DFT results

With r²SCAN+rVV10, we obtain for SrAlAs (Pnma) an electronic density of states at the Fermi level N(EF) of 0.072 per eV per atom.